Simulation summary

Calculations on Zr3Ti6CN2 (C2/m) (+0.8% (001) biaxial strain) with PBEsol yield a density of states within about 0.4 eV of the Fermi energy of 0.724 states/eV per atom, a total energy per atom referenced to zero strain of 1.641 meV per atom and an average in-plane stress (tensile positive) of 2.171 GPa.

Calculations on C11H17Cl3O4 (P2_1) with r2SCAN+rVV10 yield a convex hull distance ΔE_hull of 195 meV per atom, a cohesive energy Ec of 4.36 eV/atom and a ρ_calc of 1.58 g/cm³.

With r2SCAN, we obtain for Ca2NiIn3 (Pmm2) a V/N of 24.6 A^3/atom.

With r2SCAN, we obtain for La3RuAl3Si2 (P-62m) a number of electrons in occupied 3p states per Al atom of 2.0, an occupied Al 3p band center relative to the Fermi level of -2.99 eV, a number of electrons in occupied 3p states per Si atom of 2.9 and an occupied Si 3p band center relative to the Fermi level of -2.20 eV.

With r2SCAN, we obtain for Ru2Si (I4/mmm) a mean interband ε″ (800–2500 nm) of 30.

With rev-vdW-DF2, we obtain for SnTiS3Te (P3m1) a density of states within about 0.2 eV of the Fermi energy of 0.640 states/eV per atom.

With r2SCAN + SOC, we obtain for CrNi9Ge2 (P4/mmm) a total spin magnetisation (μ₀M_spin) of 0.17 T.

With r2SCAN with HSE06 band edges, we obtain for N on O's site in Al2Ge2O7 (C2/c) (site 8f at 0.1 0.08 0.1, in the growth that favours it most) an energy of defect formation with the Fermi level at the gap centre of 3.20 eV.

With r2SCAN+rVV10, we obtain for the (010) surface of NaBeB4 (Cmcm) a surface formation energy of 1.18 J/m^2.

With r2SCAN+rVV10, we obtain for Rb2VTe2S (P-1) a mean Rb Bader volume of 30.1 Å3, a mean V Bader volume of 11.7 Å3, a mean Te Bader volume of 56.6 Å3 and a mean S Bader volume of 34.8 Å3.

With r2SCAN, we obtain for Y4ScS4 (I4/m) a free-carrier plasma frequency of 3.52 eV, a vF,rms of 4.03 ×10⁵ m/s, a product of resistivity and mean free path of 17.2 ×10⁻¹⁶ Ω m², a minimum unscreened plasma frequency of 3.42 eV, a maximum plasma frequency of 3.70 eV and a ρλ along the most favorable axis of 15.1 ×10⁻¹⁶ Ω m².

Calculations on Zr3Pd3Sb4 (I-43d) (600 K) with r2SCAN yield a third-order anharmonic force in classically sampled thermal configurations as a percent of the harmonic force of 26, a percentage of the inverse lifetime of heat-carrying phonons due to four-phonon collisions of 9 and a percentage contribution of tunneling to thermal conductivity of 20.